First-principles data

DFT-LDA gives CsHgSbSe3 (space group Cmc21) a volume of the unit cell (24 atoms) of 714.0 Å³.